First-principles data

Task: estimate the DFT (r2SCAN) result for IrGd2LiO6 (P2_1/c).
Answer: conventional cell volume 231.6 Å³ and number of formula units Z 2

Q: What does DFT (r2SCAN) give for SnNi12Ge3 (P4/mmm)?
A: The unit cell volume (16 atoms) is 182.6 Å³.

Task: estimate the B3PW91 result for CrNa3H6 (R-3).
Answer: unit cell volume (hexagonal axes) 344.2 Å³ and number of atoms in the cell 30

Q: What does SCAN give for Mg2ZnAs2 (P3m1)?
A: The volume of the unit cell is 99.44 Å³ and the number of atoms in the cell is 5.

Q: What does PBE+D3 give for InPbRbP2 (P-4m2)?
A: The unit cell volume is 183.1 Å³, the number of atoms in the cell is 5 and the volume per atom is 36.62 Å³.

Task: estimate the r²SCANh result for Sr2Ti6O11N2 (C2/m).
Answer: cell volume 515.8 Å³ and number of atoms in the cell 42

Task: estimate the DFT (r2SCAN) result for Al3Hf3C5 (P6_3/mmc).
Answer: volume of the unit cell (Z = 2) 261.1 Å³

Q: What does PET-OMAD-S (machine-learned potential) give for ZnIn3AsSe4 (P1)?
A: The unit cell volume (9 atoms) is 243.8 Å³.

Q: What does DFT (r2SCAN) give for InGa2N3 (I-4m2)?
A: The cell volume V is 152.1 Å³ and the number of atoms in the cell is 12.

Task: estimate the DFT-PBE result for Mo2WC3 (R32).
Answer: unit cell volume (hexagonal axes) 187.6 Å³ and number of formula units Z 3

Task: estimate the r²SCAN+rVV10 result for NaF2 (Pnnm).
Answer: cell volume 78.84 Å³ and number of atoms in the cell 6

Q: What does r²SCAN+D4 give for SeOF2 (Pca21)?
A: The volume of the conventional unit cell is 252.4 Å³ and the number of atoms in the cell is 16.

Q: What does DFT (r2SCAN) give for NiCoIr2Al4 (C2/m)?
A: The unit cell volume (16 atoms) is 202.4 Å³.

Q: What does hybrid DFT (HSE06) give for V3O4 (I4_1md)?
A: The volume of the conventional unit cell (28 atoms) is 280.6 Å³.

Q: What does DFT-PBEsol give for Cu2Pt3Rh2 (R3m)?
A: The conventional cell volume (hexagonal axes) is 287.2 Å³ and the number of atoms in the cell is 21.

Task: estimate the DFT-PBEsol result for CoMnLa2Si2 (P-4m2).
Answer: unit cell volume (6 atoms) 115.6 Å³ and volume per atom 19.27 Å³

Task: estimate the DFT (r2SCAN) result for SrCaCu2 (Amm2).
Answer: unit cell volume 207.8 Å³ and number of formula units Z 2

Q: What does PET-OMAD-S (machine-learned potential) give for Ru4As6BiP (Cm)?
A: The volume of the conventional unit cell is 410.5 Å³ and the number of atoms in the cell is 24.

Task: estimate the DFT (r2SCAN) result for YNaRbCsCl6 (F-43m).
Answer: cell volume V 1215 Å³ and number of atoms in the cell 40

Q: What does r²SCANh give for Si16BC14N (Pmm2)?
A: The unit cell volume (32 atoms) is 331.2 Å³ and the volume per atom is 10.35 Å³.

Task: estimate the hybrid DFT (HSE06) result for NiMn3Y2Si4 (P-4m2) (remark: doubtful).
Answer: unit cell volume 169.2 Å³, number of formula units Z 1 and volume per atom 16.92 Å³

Task: estimate the DFT (r2SCAN) result for ZrTi2CuO (I4/mcm).
Answer: cell volume V (Z = 4) 284.0 Å³

Task: estimate the PET-OMat-S (machine-learned potential) result for L12 Pd3Cr (Pm-3m).
Answer: unit cell volume (Z = 1) 59.26 Å³

Task: estimate the DFT (r2SCAN) result for B18C5N17 (I-4).
Answer: volume of the unit cell (Z = 4) 945.6 Å³ and volume per atom 5.910 Å³